First-principles data

Task: estimate the r2SCAN meta-GGA result for tantalum diarsenide (TaAs2) (space group C2/m).
Answer: unit-cell volume 217.0 Å³ and number of formula units Z 4

Task: estimate the r2SCAN meta-GGA result for Sr3CaAg4 intermetallic (space group Pm).
Answer: conventional cell volume 728.6 Å³ and number of formula units Z 3

Task: estimate the HISS+SOC result for barium yttrium oxide (BaY2O4) (space group Fd-3m).
Answer: volume of the conventional unit cell (56 atoms) 975.9 Å³ and volume per atom 17.43 Å³

Q: What does r2SCAN meta-GGA give for Li4 N2 O1 (space group Immm)?
A: The conventional cell volume (Z = 4) is 253.4 Å³.